At the rev-vdW-DF2 level, anorpiment (arsenic trisulfide) (#2) shows a unit cell volume (20 atoms) of 485.2 Å³. At the r²SCAN level, Sn3PbGe4Si4 (#8) shows a cell volume V (Z = 2) of 621.0 Å³ and a volume per atom of 25.88 Å³. At the r²SCAN+rVV10 level, PdHfF8 (#12) shows a conventional cell volume of 250.2 Å³ and a number of formula units Z of 2. At the MS-PBEl level, Ga2Se2Te (I41md) shows a unit cell volume (20 atoms) of 603.4 Å³ and a volume per atom of 30.17 Å³. According to LDA, strontium carbide (#12) has a unit-cell volume (12 atoms) of 219.1 Å³. According to r²SCAN+rVV10, TiAgAu2P5 (#11) has a volume of the unit cell of 332.3 Å³ and a number of atoms in the cell of 18. At the r²SCAN+D4 level, silver bismuth sulfide (#166) shows a cell volume V (hexagonal axes) of 262.9 Å³ and a number of atoms in the cell of 12. At the GGA-PBEsol level, Tl3AsO3 (#160) shows a unit cell volume (hexagonal axes, Z = 3) of 419.6 Å³.